formula & space group & theory & result \\
\hline
SrMoCO2 & P4/mmm & PBEsol & unit cell volume (5 atoms) 63.77 Å³ \\
A-site-ordered perovskite BiMn₄Cu₃O₁₂ & - & PBE+U & unit cell volume (Z = 2) 416.4 Å³; volume per atom 10.41 Å³ \\
Mn3Rh3Se8 & R-3m & r²SCAN & unit cell volume (hexagonal axes) 883.7 Å³; number of formula units Z 3; volume per atom 21.04 Å³ \\
ScAcAgKSe₄ & No. 10 & optB86b-vdW & unit cell volume (8 atoms) 215.8 Å³ \\
In₂SrI₄ & No. 12 & PET-OMat-S+D3(BJ) (machine-learned potential) & unit cell volume (Z = 2) 576.8 Å³; volume per atom 41.20 Å³ \\
ordered Hg₀.₅Zn₀.₅Te & No. 122 & LDA & unit cell volume 481.6 Å³; number of atoms in the cell 16; volume per atom 30.10 Å³ \\
PbGe₃ & No. 122 & r2SCAN+rVV10+SOC & unit cell volume (Z = 4) 424.0 Å³; volume per atom 26.50 Å³ \\
V₂B₄O₁₁ & No. 1 & r2SCAN+U & unit cell volume (17 atoms) 504.9 Å³ \\